Computed values

Within r2SCAN meta-GGA, MgPtO3 (space group R3c) (remark: signs depend on the cell's orientation) is found to have a second-order non-linear optical coefficient d22 of -19.4 pm/V, a second-order non-linear optical coefficient d31 of -15.0 pm/V and a second-order non-linear optical coefficient d33 of 10.3 pm/V. the rhombohedral Mn3ZnO7 (0001) surface (space group #148) (Zn termination above 7 O, from the bulk band edges) was studied in r2SCAN+U, where its CBM depth below vacuum equals 5.5 eV. trigonal VZr2S4Se2 (space group #156) was studied in PBEsol+DMFT, where its largest local d moment surviving at long times in the paramagnet equals 0.694 Bohr magnetons, its maximum instantaneous local moment of a d shell equals 1.904 Bohr magnetons and its m*/m_band equals 1.686. Within r2SCAN+rVV10, monoclinic BiAgRbBr6 (space group #5) is found to have a ΔE_f of -0.9 eV per atom. Within SevenNet-0 (machine-learned potential), tetragonal RuVNb4 (space group #123) (remark: without LO-TO splitting) is found to have an ω_max(Γ) of 186 cm^-1. orthorhombic titanium triselenide (TiSe3) (space group #63) (-1.2% (010) biaxial strain) was studied in HSE06+D3(BJ) (remark: doubtful), where its theoretical band gap E_g equals 0.3 eV. Within HSE06 hybrid DFT, Mg_Sc in monoclinic Al7ScN8 (space group #8) (remark: further charges may be stable) is found to have an ε(0/1-) − E_v of 0.90 eV and an E_c − ε(0/1-) of 4.48 eV. Within r2SCAN meta-GGA, monoclinic NbPdO4 (space group #13) is found to have a mean atomic volume of 12 A^3/atom. monoclinic In2Sr8Ba (space group #12) was studied in r2SCAN meta-GGA, where its In local moment equals -0.06 Bohr magnetons. A dilute Cu solute in pentlandite-type RhCo8S8 was studied in r2SCAN meta-GGA (remark: it replaces Co), where its dissolution enthalpy under solute-saturated conditions equals 0.48 eV and its solute misfit volume equals 3.9 Å³ per solute atom. rhombohedral Cu2MgLa (space group #166) was studied in r2SCAN meta-GGA, where its hyperbolic bandwidth equals 0.00 eV and its absorptive part ε_2 of the interband dielectric function averaged from 800 to 2500 nm equals 28. orthorhombic La3C2Br3 (space group #20) was studied in r2SCAN+rVV10, where its reflectivity (450 nm) equals 22 %, its reflectivity (550 nm) equals 32 %, its reflectivity (633 nm) equals 32 % and its reflectivity (650 nm) equals 31 %.